| Compound | Symmetry | System | Functional | δ_IS (Ir, rel. to Ir metal) [mm/s] |
|---|---|---|---|---|
| C2 Ir1 Zr4 | Cmcm | Mössbauer hyperfine parameters of 193Ir | r²SCAN | 2.62 |
| Ba6IrF | R-3 | 193Ir Mössbauer spectrum | r²SCAN | 3.15 |
| Ir1 Ni2 | C2/m | Mössbauer hyperfine parameters of 193Ir | r²SCAN | 0.73 |
| Ga5 Ir2 Sc5 | Immm | Mössbauer hyperfine parameters of 193Ir | r²SCAN | 0.67 |
| Ir2 Nb1 Zn1 | I4/mmm | Mössbauer hyperfine parameters of 193Ir | r²SCAN | 0.40 |
| Ga1 Hf1 Ir1 Pd1 | I-4m2 | Mössbauer hyperfine parameters of 193Ir | r²SCAN | 0.10 |
| C1 Ir2 N1 V4 | P-3m1 | Mössbauer hyperfine parameters of 193Ir | r²SCAN | 0.57 |
| Cr2RhIr | Cmmm | 193Ir Mössbauer spectrum | r²SCAN | 1.25 |
| Co2 Ir1 Rh1 | P4mm | Mössbauer hyperfine parameters of 193Ir | r²SCAN | 0.46 |
| C12H18ClIrO | P-1 | Mössbauer hyperfine parameters of 193Ir | r2SCAN+rVV10 | -0.27 |